compound  symmetry  functional  result
La3Ni  Pnma  PET-OMat-S (machine-learned potential)  volume of the unit cell (16 atoms) 481.1 Å³
Cu3TaTe4  P-43m  GGA-PBE  volume of the unit cell (8 atoms) 217.3 Å³
MnRbSe2  #119  GGA-PBEsol  volume of the unit cell (Z = 2) 215.3 Å³
TiPdSe2  #12  r2SCAN+rVV10  volume of the unit cell 346.9 Å³; number of formula units Z 4
Cr3ScMg2S8  #166  r²SCAN  volume of the unit cell (hexagonal axes, Z = 3) 819.8 Å³; volume per atom 19.52 Å³
NiCoHfSi2  #119  MACE-MPA-0 (machine-learned potential)  volume of the unit cell 135.6 Å³; number of atoms in the cell 10
Ru4NbMoTi2  #47  PET-MAD-S 1.6 (machine-learned potential)  volume of the unit cell 119.6 Å³; number of formula units Z 1
UO2F2  R-3m  r2SCAN+rVV10  volume of the unit cell (hexagonal axes) 229.9 Å³; number of atoms in the cell 15; volume per atom 15.33 Å³
AlPd2Ca2  #43  r²SCAN  volume of the unit cell (Z = 8) 877.6 Å³
Mg3PtCu2  P4/mmm  HSE06  volume of the unit cell 94.18 Å³; number of formula units Z 1
Rb2Zn2OSe2  C2/m  r2SCAN+D3(BJ)  volume of the unit cell 327.6 Å³; number of formula units Z 2
Sc2GeSiO7  #8  MACE-MPA-0 (machine-learned potential)  volume of the unit cell 271.7 Å³; number of atoms in the cell 22
RuMnO4  #88  r2SCAN+U  volume of the unit cell (48 atoms) 477.6 Å³
CdAg2AuSc4  #166  GGA-PBEsol  volume of the unit cell (hexagonal axes, Z = 3) 471.9 Å³
AgRb3Te2  #167  r2SCAN+rVV10  volume of the unit cell (hexagonal axes, Z = 6) 1649 Å³
magnesium diselenite  #15  GGA-PBEsol  volume of the unit cell (Z = 4) 423.4 Å³; volume per atom 13.23 Å³